Calculated properties

Ni5HoSi3 (Pnma)
functional: r2SCAN
number of electrons in occupied 5d states per Ho atom: 2.4
holmium 5d band centre (filled states only, Fermi level at zero): -3.22 eV
number of electrons in occupied 3d states per Ni atom: 8.9
nickel 3d band centre (filled states only, Fermi level at zero): -2.41 eV
number of electrons in occupied 3p states per Si atom: 3.1
silicon 3p band centre (filled states only, Fermi level at zero): -4.19 eV

Al3Zn4Ag2 (P3m1)
functional: r2SCAN
number of electrons in occupied 4d states per Ag atom: 9.8
silver 4d band centre (filled states only, Fermi level at zero): -5.59 eV
number of electrons in occupied 3d states per Zn atom: 10
zinc 3d band centre (filled states only, Fermi level at zero): -7.91 eV
number of electrons in occupied 3p states per Al atom: 2.6
aluminum 3p band centre (filled states only, Fermi level at zero): -4.49 eV

InTl2NaI4 (P2/m)
functional: r²SCAN+rVV10
number of electrons in occupied 5p states per I atom: 5.3
centre of gravity of the occupied I 5p states with respect to the top of the valence band: -2.66 eV

PbPd2Pr2 (P4/mbm)
functional: r2SCAN
number of electrons in occupied 6p states per Pb atom: 2.8
lead 6p band centre (filled states only, Fermi level at zero): -2.21 eV

AuCuY2 (P21/m)
functional: r2SCAN
number of electrons in occupied 4d states per Y atom: 2.1
yttrium 4d band centre (filled states only, Fermi level at zero): -2.10 eV
number of electrons in occupied 3d states per Cu atom: 9.7
copper 3d band centre (filled states only, Fermi level at zero): -3.18 eV
number of electrons in occupied 5d states per Au atom: 9.5
gold 5d band centre (filled states only, Fermi level at zero): -5.40 eV

Pd6BAs2 (P21/c)
functional: r2SCAN
number of electrons in occupied 4d states per Pd atom: 9.2
palladium 4d band centre (filled states only, Fermi level at zero): -3.42 eV
number of electrons in occupied 2p states per B atom: 2.2
boron 2p band centre (filled states only, Fermi level at zero): -5.42 eV
number of electrons in occupied 4s states per As atom: 1.6
arsenic 4s band centre (filled states only, Fermi level at zero): -11.93 eV

C2H4CdCl2N4 (P21/c)
functional: r²SCAN+rVV10
number of electrons in occupied 4d states per Cd atom: 10
centre of gravity of the occupied Cd 4d states with respect to the top of the valence band: -6.56 eV
number of electrons in occupied 2p states per C atom: 2.0
centre of gravity of the occupied C 2p states with respect to the top of the valence band: -5.45 eV
number of electrons in occupied 2p states per N atom: 4.0
centre of gravity of the occupied N 2p states with respect to the top of the valence band: -4.41 eV

8H hexagonal MnBaO3
functional: r²SCAN+U
number of electrons in occupied 5p states per Ba atom: 5.9
centre of gravity of the occupied Ba 5p states with respect to the top of the valence band: -10.42 eV
number of electrons in occupied 3d states per Mn atom: 4.8
centre of gravity of the occupied Mn 3d states with respect to the top of the valence band: -3.64 eV
number of electrons in occupied 2p states per O atom: 5.1
centre of gravity of the occupied O 2p states with respect to the top of the valence band: -2.18 eV

TaNb3(PO4)6 (R3)
functional: r2SCAN
number of electrons in occupied 2p states per O atom: 4.8
centre of gravity of the occupied O 2p states with respect to the top of the valence band: -6.34 eV

Ti2Co5SiB2 (P4/mbm)
functional: r2SCAN
number of electrons in occupied 2p states per B atom: 2.8
boron 2p band centre (filled states only, Fermi level at zero): -4.67 eV

LaNCl3 (P-1)
functional: r²SCAN+rVV10
number of electrons in occupied 5d states per La atom: 1.2
centre of gravity of the occupied La 5d states with respect to the top of the valence band: -1.68 eV
number of electrons in occupied 4f states per La atom: 0.2
centre of gravity of the occupied La 4f states with respect to the top of the valence band: -0.86 eV
number of electrons in occupied 2p states per N atom: 3.0
centre of gravity of the occupied N 2p states with respect to the top of the valence band: -3.58 eV

C7H4FeN3O2S2 (P-1)
functional: r²SCAN+rVV10
number of electrons in occupied 3d states per Fe atom: 6.3
centre of gravity of the occupied Fe 3d states with respect to the top of the valence band: -2.03 eV
number of electrons in occupied 2p states per C atom: 2.7
centre of gravity of the occupied C 2p states with respect to the top of the valence band: -4.94 eV
number of electrons in occupied 2p states per O atom: 3.9
centre of gravity of the occupied O 2p states with respect to the top of the valence band: -6.06 eV